compound  space group  functional  remark  result
NpTlNaBr6  #163  r²SCAN+rVV10  -  unit cell volume 640.6 Å³; number of formula units Z 2
V2O  P-3m1  r2SCAN  -  unit cell volume (3 atoms) 31.33 Å³
Pt4YMg  #216  LDA  -  unit cell volume (Z = 4) 415.4 Å³
zinc-blende ScN  F-43m  PBE0  -  unit cell volume 115.7 Å³; number of atoms in the cell 8
Mn3VTi  #129  PBE  -  unit cell volume (Z = 2) 121.7 Å³
GaInAg2Te4  #82  PET-OMat-S (machine-learned potential)  -  unit cell volume 534.0 Å³; number of formula units Z 2
InAlSn3N4  Pm  r²SCAN+rVV10  -  unit cell volume (Z = 8) 1436 Å³
PtS2  #186  r²SCAN+rVV10  -  unit cell volume 115.9 Å³; number of atoms in the cell 6; volume per atom 19.31 Å³
B5SbAs4  R3m  r²SCAN-L  -  unit cell volume (hexagonal axes, Z = 3) 439.9 Å³
PtPdI4  #4  rev-vdW-DF2  -  unit cell volume 382.7 Å³; number of formula units Z 2; volume per atom 31.89 Å³
GeSnO4  Cmmm  r2SCAN  -  unit cell volume 128.6 Å³; number of atoms in the cell 12; volume per atom 10.72 Å³
As2Se3  #166  r2SCAN  -  unit cell volume (hexagonal axes) 360.5 Å³; number of atoms in the cell 15
Li4Tm3YS8  R-3m  r2SCAN  -  unit cell volume (hexagonal axes, Z = 3) 953.8 Å³
MnNBr  #187  r²SCAN+rVV10  not the ground state  unit cell volume (Z = 2) 111.9 Å³
In4NAs3  R3m  PET-OMAD-S (machine-learned potential)  -  unit cell volume (hexagonal axes) 596.1 Å³; number of atoms in the cell 24
BiF3  Cmcm  r²SCAN+D3(BJ)  doubtful: two programs disagree under rev-vdW-DF2  unit cell volume 213.9 Å³; number of formula units Z 4; volume per atom 13.37 Å³
SnCoEu4  #216  PBE+U  -  unit cell volume 3057 Å³; number of formula units Z 16; volume per atom 31.84 Å³
Tm4N2S3  #12  r2SCAN  -  unit cell volume (18 atoms) 361.4 Å³
antifluorite Li2S  #225  r2SCAN  -  unit cell volume 184.3 Å³; number of formula units Z 4; volume per atom 15.36 Å³
Zr3Ag  #139  PBEsol  -  unit cell volume (Z = 2) 163.9 Å³; volume per atom 20.49 Å³
312 MAX phase Ti3C2Ge  -  r2SCAN  -  unit cell volume (Z = 2) 147.3 Å³
AlMnCr  #107  MACE-MPA-0 (machine-learned potential)  -  unit cell volume (Z = 2) 73.10 Å³
AlCo2Fe2  #166  r²SCAN+rVV10  -  unit cell volume (hexagonal axes, 15 atoms) 172.7 Å³
Au4NiY5  #123  r²SCAN+rVV10  -  unit cell volume (10 atoms) 220.1 Å³